Computed values

KHg(CN)$_{2}$Cl·H$_{2}$O [Pnma, orthorhombic]
functional: r²SCAN+rVV10
vibrational entropy (50 K): 48 J/(mol K)
vibrational entropy (100 K): 111 J/(mol K)
vibrational entropy (200 K): 209 J/(mol K)
vibrational entropy (298 K): 279 J/(mol K)
vibrational entropy (600 K): 417 J/(mol K)
vibrational entropy (1000 K): 526 J/(mol K)

CsICl$_{2}$ (cesium dichloroiodate) [R$\bar{3}$m, rhombohedral]
functional: r²SCAN+rVV10
vibrational entropy (50 K): 43.2 J/(mol K)
vibrational entropy (100 K): 91.2 J/(mol K)
vibrational entropy (200 K): 152.0 J/(mol K)
vibrational entropy (298 K): 190.4 J/(mol K)
vibrational entropy (600 K): 258.8 J/(mol K)
vibrational entropy (1000 K): 309.6 J/(mol K)

Ag$_{2}$CdGeSe$_{2}$Te$_{2}$ [C2, monoclinic]
functional: r²SCAN+rVV10
vibrational entropy (50 K): 83.2 J/(mol K)
vibrational entropy (100 K): 170.4 J/(mol K)
vibrational entropy (200 K): 289.6 J/(mol K)
vibrational entropy (298 K): 364.8 J/(mol K)
vibrational entropy (600 K): 501.6 J/(mol K)
vibrational entropy (1000 K): 603.2 J/(mol K)

BaNi2Al9 [P6/mmm]
functional: DFT-r2SCAN
vibrational entropy (50 K): 23 J/(mol K)
vibrational entropy (100 K): 86 J/(mol K)
vibrational entropy (200 K): 221 J/(mol K)
vibrational entropy (298 K): 323 J/(mol K)
vibrational entropy (600 K): 520 J/(mol K)
vibrational entropy (1000 K): 670 J/(mol K)

CuSe2O5 [C2/c]
functional: r²SCAN+rVV10
vibrational entropy (50 K): 19.2 J/(mol K)
vibrational entropy (100 K): 54.4 J/(mol K)
vibrational entropy (200 K): 121.6 J/(mol K)
vibrational entropy (298 K): 176.8 J/(mol K)
vibrational entropy (600 K): 295.2 J/(mol K)
vibrational entropy (1000 K): 392.0 J/(mol K)

cobalt gold sulfide CoAuS$_{2}$ [R$\bar{3}$m, rhombohedral]
functional: DFT-r2SCAN
vibrational entropy (50 K): 16.4 J/(mol K)
vibrational entropy (100 K): 38.0 J/(mol K)
vibrational entropy (200 K): 78.0 J/(mol K)
vibrational entropy (298 K): 110.0 J/(mol K)
vibrational entropy (600 K): 174.4 J/(mol K)
vibrational entropy (1000 K): 224.0 J/(mol K)

Cl$_{2}$Hg$_{3}$Te$_{2}$ [I2$_{1}$3, cubic]
functional: r²SCAN+rVV10
vibrational entropy (50 K): 98.7 J/(mol K)
vibrational entropy (100 K): 186.9 J/(mol K)
vibrational entropy (200 K): 296.8 J/(mol K)
vibrational entropy (298 K): 364.7 J/(mol K)
vibrational entropy (600 K): 485.1 J/(mol K)
vibrational entropy (1000 K): 574.0 J/(mol K)

Cs2CaEuBi2 [P-4m2]
functional: r²SCAN+rVV10
vibrational entropy (50 K): 89.4 J/(mol K)
vibrational entropy (100 K): 172.8 J/(mol K)
vibrational entropy (200 K): 270.6 J/(mol K)
vibrational entropy (298 K): 328.8 J/(mol K)
vibrational entropy (600 K): 432.6 J/(mol K)
vibrational entropy (1000 K): 508.8 J/(mol K)